| Crystal | Space group | Theory | Result |
|---|---|---|---|
| Ag3O4 | P21/c | MACE-MPA-0 (machine-learned potential) | unit-cell volume (Z = 2) 192.0 Å³ |
| K2Ni3O7 | P-1, no. 2 | DFT (PBEsol) | unit-cell volume (Z = 2) 296.4 Å³; volume per atom 12.35 Å³ |